DFT results

In5PAs4 (I-4m2) was studied in MS1, where its unit-cell volume (20 atoms) equals 564.5 Å³.

Within r2SCAN+rVV10, S2Sb4Se (R-3m) is found to have a unit-cell volume (hexagonal axes, 21 atoms) of 568.1 Å³.

PSbSnZn (I212121) was studied in SevenNet-l3i5 (machine-learned potential), where its unit-cell volume (Z = 4) equals 443.7 Å³.

Within r²SCAN, BiCl2NdO2 (P4mm) is found to have a unit-cell volume (6 atoms) of 111.9 Å³ and a volume per atom of 18.65 Å³.

As2In3P (Imm2) was studied in GFN1-xTB (tight binding), where its unit-cell volume (12 atoms) equals 330.2 Å³.

Within PET-OMat-S (machine-learned potential), CHf4NSn2 (P-3m1) is found to have a unit-cell volume (8 atoms) of 137.3 Å³.

Within r²SCAN, GaO8Pd6 (Fm-3m) is found to have a unit-cell volume of 828.6 Å³ and a number of atoms in the cell of 60.

sodium tin tribromide (Cmc21) was studied in rVV10, where its unit-cell volume equals 642.3 Å³ and its number of atoms in the cell equals 20.